* V4MoWO16 [C2]: DFT (r2SCAN) conventional cell volume 568.7 Å³, number of atoms in the cell 44, volume per atom 12.92 Å³
* GeF2 [Pnma]: DFT (PBE) conventional cell volume 203.0 Å³, number of formula units Z 4
* Sc$_{2}$AlInO$_{6}$ [P2$_{1}$/c]: N12 conventional cell volume 207.1 Å³, number of formula units Z 2
* trigonal silver fulminate (AgNCO): r2SCAN+D3(BJ)-ATM conventional cell volume (hexagonal axes, Z = 18) 1166 Å³, volume per atom 16.19 Å³
* In2Ga4AlSb7 [Imm2]: DFT (LDA) conventional cell volume (Z = 2) 826.4 Å³
* HgCl$_{2}$ (mercury(II) chloride) [Pnma]: HSE06+D3 conventional cell volume 351.2 Å³, number of formula units Z 4
* CsVO$_{3}$ (cesium metavanadate) [Pbcm]: DFT (r2SCAN) conventional cell volume (20 atoms) 388.0 Å³
* HgZn$_{2}$SSe$_{2}$ [Cm]: MACE-MPA-0 (machine-learned potential) conventional cell volume (Z = 2) 296.0 Å³, volume per atom 24.67 Å³
* Mo$_{3}$C$_{2}$ [Pnma]: MACE-MPA-0 (machine-learned potential) conventional cell volume 222.9 Å³, number of formula units Z 4
* NaAg$_{3}$HfS$_{4}$ [P$\bar{4}$2m]: hybrid DFT (HSE06) conventional cell volume 230.8 Å³, number of formula units Z 1
* Na$_{2}$Cu$_{2}$SnTe$_{4}$ [C2/m]: BEEF-vdW conventional cell volume (Z = 2) 503.0 Å³
* Li2MgI4 [Cmmm]: PET-MAD-S 1.6 (machine-learned potential) conventional cell volume 429.0 Å³, number of formula units Z 2
* Be4WO7 [P63mc]: DFT (r2SCAN) conventional cell volume 218.4 Å³, number of formula units Z 2, volume per atom 9.100 Å³
* Na$_{2}$CdS$_{2}$ [Ibam]: DFT (r2SCAN) conventional cell volume (20 atoms) 473.2 Å³
* CaSiP2 [Fdd2]: r2SCAN+rVV10 conventional cell volume 690.9 Å³, number of formula units Z 8
* FeSc24Se23S24 [P1]: DFT (r2SCAN) conventional cell volume (72 atoms) 1529 Å³